DFT results

C₁₄H₁₄N₂O₄S (space group P1̄, No. 2) by r²SCAN+rVV10 → formation energy relative to the convex hull 306 meV per atom, atomisation energy per atom 4.86 eV per atom, ρ 1.52 g/cc
SnSi₂Se₆ (space group C2/c, No. 15) by r²SCAN+rVV10 → formation energy relative to the convex hull 62 meV per atom, atomisation energy per atom 3.68 eV per atom, ρ 4.41 g/cc, formation energy with SOC -0.420 eV per atom
BaCa7 (space group Immm) by DFT (r2SCAN) → formation energy relative to the convex hull 26 meV per atom, atomisation energy per atom 2.05 eV per atom, ρ 1.87 g/cc
C₆H₃B₃F₉K₃ (space group P1̄, No. 2) by r²SCAN+rVV10 → formation energy relative to the convex hull 89 meV per atom, atomisation energy per atom 5.31 eV per atom, ρ 2.17 g/cc